Calculated properties

Compound  Symmetry  Functional  Remark  Result
SrCa$_2$O$_3$  No. 164  DFT-PBEsol  -  volume of the unit cell 88.10 Å³; number of formula units Z 1; volume per atom 14.68 Å³
CdLaRbTe$_3$  No. 63  r²SCAN+rVV10  -  volume of the unit cell 898.1 Å³; number of atoms in the cell 24
Cd$_2$BaP$_2$  No. 164  DFT-PBEsol  -  volume of the unit cell 123.8 Å³; number of formula units Z 1
Sn$_4$MnLa$_2$  No. 65  DFT-PBE  -  volume of the unit cell (Z = 4) 752.4 Å³; volume per atom 26.87 Å³
Fe$_2$La$_3$Si$_2$P  No. 139  DFT-r2SCAN  -  volume of the unit cell 372.5 Å³; number of formula units Z 2
Ge$_3$Si$_6$C  No. 160  DFT-r2SCAN  -  volume of the unit cell (hexagonal axes) 566.7 Å³; number of formula units Z 3
Pt$_4$La$_4$SbP$_3$  No. 44  DFT-PBEsol  -  volume of the unit cell (24 atoms) 520.1 Å³
NaBa2AcTe4  P2/m  r²SCAN+rVV10  -  volume of the unit cell (Z = 1) 318.3 Å³
Ga$_2$InSc$_2$Al$_2$N$_7$  No. 44  DFT-PBEsol  -  volume of the unit cell (Z = 2) 284.6 Å³
PdPtSbPb  No. 156  PET-OMAD-S (machine-learned potential)  -  volume of the unit cell 83.94 Å³; number of atoms in the cell 4
LiYC$_2$N$_4$  No. 60  r²SCAN+rVV10  -  volume of the unit cell (Z = 4) 408.3 Å³
Ni5Ge2Si3  P4/mmm  SevenNet-0 (machine-learned potential)  doubtful: it relaxed to a cell whose proportions differ from the given one's by over 8%  volume of the unit cell 120.6 Å³; number of formula units Z 1
PbBrF  No. 62  HSEsol  -  volume of the unit cell (12 atoms) 274.3 Å³
InHCl$_2$  No. 166  DFT-r2SCAN  -  volume of the unit cell (hexagonal axes) 390.3 Å³; number of atoms in the cell 12
Ag6InAu  P4/mmm  DFT-PBEsol  -  volume of the unit cell 137.6 Å³; number of atoms in the cell 8; volume per atom 17.20 Å³
AuPt$_3$Ru$_2$V$_2$  No. 69  DFT-r2SCAN  doubtful  volume of the unit cell 465.9 Å³; number of atoms in the cell 32
TiMnSi2  P21  PET-OMat-S (machine-learned potential)  -  volume of the unit cell 106.9 Å³; number of atoms in the cell 8
siliceous ferrierite (SiO$_2$)  No. 71  DFT-r2SCAN  -  volume of the unit cell 2028 Å³; number of formula units Z 36; volume per atom 18.78 Å³
Ti4P5  I4/m  DFT-PBEsol  -  volume of the unit cell (18 atoms) 287.4 Å³
Ba$_2$CsF$_5$  No. 44  DFT-r2SCAN  -  volume of the unit cell 385.1 Å³; number of formula units Z 2
Cr$_2$OSeI$_2$  No. 25  rev-vdW-DF2  -  volume of the unit cell (Z = 1) 142.3 Å³
WSnSrO$_6$  No. 149  vdW-DF2  -  volume of the unit cell 139.4 Å³; number of atoms in the cell 9; volume per atom 15.49 Å³
Ag$_2$SrSeTe  No. 156  DFT-PBEsol  -  volume of the unit cell (5 atoms) 129.4 Å³
SrBe2P2  I4/mmm  r²SCAN+rVV10  -  volume of the unit cell 166.9 Å³; number of atoms in the cell 10
Fe$_2$CeCaO$_6$  No. 155  CHGNet 0.3.0 (machine-learned potential)  -  volume of the unit cell (hexagonal axes, Z = 3) 352.5 Å³
BaAl2SiSn  P3m1  N12  -  volume of the unit cell 127.9 Å³; number of formula units Z 1
Al$_3$CuPtNiZr$_3$  No. 174  DFT-r2SCAN  -  volume of the unit cell 150.2 Å³; number of atoms in the cell 9
Al$_2$Ni$_9$Mn  No. 123  DFT-r2SCAN  -  volume of the unit cell (Z = 1) 132.5 Å³; volume per atom 11.04 Å³
Mn$_2$CsF$_6$  No. 227  DFT-r2SCAN  -  volume of the unit cell 1179 Å³; number of atoms in the cell 72; volume per atom 16.38 Å³
Cd2Zn2SeS3  C2  DFT-HSE06  -  volume of the unit cell 373.3 Å³; number of formula units Z 2
Sn$_2$GePb  No. 5  DFT-PBE  -  volume of the unit cell 280.1 Å³; number of atoms in the cell 8
IrCu2Ga  P4/mmm  DFT-HSE06  -  volume of the unit cell 51.88 Å³; number of atoms in the cell 4